DFT results

## Ca2Ni3O8 (space group C2/m)
HSE results
theoretical lowest direct bandgap: 2.71 eV